Calculations on Sr6CaHf(BO3)6 (R-3) with r2SCANh, of the electrons alone, at long wavelengths yield an optical birefringence of 0.020 and an optical refractive index of 1.718.

With r2SCAN, we obtain for alpha-Sm2S3 (Pnma) an average Bader charge of Sm of 1.95 e and an average Bader charge of S of -1.30 e.

With r2SCAN, we obtain for Tb3Ir2Ge3 (Cmcm) a resistivity × MFP, worst axis of 35.0 ×10⁻¹⁶ Ω m².

Calculations on ZrTi2Pt9 (P4/mmm) with r2SCAN yield a V/N of 15 A^3/atom.

Calculations on Ba2V2O7 (P-1) with r2SCAN yield a net magnetic moment μ of 0.0 μ_B/atom.

Calculations on the (10-11) face of Sb8Te9 (R-3m) with r2SCAN+D4 (remark: perhaps lowered by a distortion) yield a surface energy of 0.4 J m⁻².

With HSEsol, we obtain for NbRu5Ge4 (P4/mmm) a bulk modulus K of 272 GPa.

Calculations on Ir7Fe2 (P-31m) with PET-OMat-S (machine-learned potential) (remark: not the ground state) yield a G_VRH of 170.8 GPa, a Young's modulus (Voigt–Reuss–Hill average) of 348.6 GPa, an elastic constant C11 of 367.6 GPa, an elastic constant C12 of -8.26 GPa, an elastic constant C13 of -13.94 GPa and an elastic constant C33 of 430.2 GPa.

Calculations on Pb5Si3 (Amm2) with HISS yield a theoretical electronic band gap of 0.0 eV.

With r2SCAN+rVV10, we obtain for AuSn2Se4 (Cc) an absorptive part ε2 of the interband dielectric function averaged from 800 to 2500 nm of 11.

With r2SCAN, we obtain for Al8Ta6O27F (P1) a bulk modulus K of 214 GPa.

With r2SCAN+U, we obtain for CoThF6 (R-3) a net magnetization of 0.27 T.

With r2SCAN, we obtain for ordered Mg0.5Zn0.5In2Se4 (R3m) a theoretical minimum direct band gap of 0.378 eV.

With r2SCAN, we obtain for an Al-on-Hf substitution adjacent to a Si-on-Hf substitution (Al_Hf–Si_Hf) in ordered Hf0.5Zr0.5O2 (Pc) (an ordered alloy) a metastable transition level ε(1-/2-) measured from the VBM of 4.56 eV.

With r2SCAN+rVV10, we obtain for MgSiS3 (P21/m) (at 600 K) a lattice thermal conductivity of 2.9 W/m-K, a monoisotopic lattice thermal conductivity of 2.9 W/m-K, a lattice thermal conductivity κL for 100 nm grains of 2.4 W/m-K, a lattice thermal diffusivity of 1.6 mm²/s, a ρc_v of 1.84 MJ/(m³ K) and a heat-capacity-weighted mean anharmonic linewidth relative to frequency (%) of 5.1.

With r2SCAN shifted to the HSE06 gap, we obtain for BiCuIrO6 (Pc) a theoretical absorption threshold measured from the band-gap energy of 0.14 eV, an absorption threshold for vertical transitions at α = 10 μm⁻¹ of 1.35 eV, a direct absorption coefficient at 589 nm of 43 per μm and an ideal solar cell efficiency for a 0.5 μm thick absorber with direct absorption only of 28.5 %.

With r2SCAN with HSE06 band edges, we obtain for the Se vacancy (V_Se) in HgGa4P4Se (R3m) (in the growth that favours it most) (remark: further charges may be stable) a formation energy with the Fermi level at midgap of 0.55 eV.

With HSE06 with spin–orbit coupling, we obtain for free carriers (electrons) in K2TiF6 (P63mc) (remark: The electrons are so heavy that they may hop rather than move in bands, which the calculation assumes) a Seebeck coefficient at 900 K and a carrier concentration of 1e+18 cm⁻³ of -924 μV K⁻¹, a Seebeck coefficient at 900 K and a carrier concentration of 1e+19 cm⁻³ of -725 μV K⁻¹, a Seebeck coefficient at 900 K and a carrier concentration of 1e+20 cm⁻³ of -527 μV K⁻¹ and a Seebeck coefficient at 900 K and a carrier concentration of 1e+21 cm⁻³ of -327 μV K⁻¹.

Calculations on ordered Hf0.5Zr0.5As0.5P0.5 (P-6m2) with r2SCAN yield a formation energy from the elements of -1.4 eV atom⁻¹.

With HSE06, we obtain for Pt2PdCu3 (P4/mmm) a theoretical electronic band gap of 0.0 eV.

Calculations on EuGaTeO6 (P312) with r2SCAN yield an occupation n_4p per Ga atom of 0.7, a band center ε_4p − E_VBM of occupied Ga states of -3.61 eV, an occupation n_5s per Te atom of 0.7, a band center ε_5s − E_VBM of occupied Te states of -9.10 eV, an occupation n_5p per Te atom of 1.2 and a band center ε_5p − E_VBM of occupied Te states of -5.14 eV.

With r2SCAN+rVV10, we obtain for the GaTe monolayer/WSi2(110) interface a work per unit area to rigidly separate the interface of 0.896 J m⁻², an interlayer spacing at the contact of 2.733 angstrom and a contact work function of 4.259 eV.

With HSE06, we obtain for BaCuSi (P-6m2) a formation energy from the elements of -0.3 eV atom⁻¹.

With HSE06, we obtain for ordered Sc0.5Al0.25Ga0.25N (Pm) (at 20 GPa) a theoretical minimum direct band gap of 3.127 eV.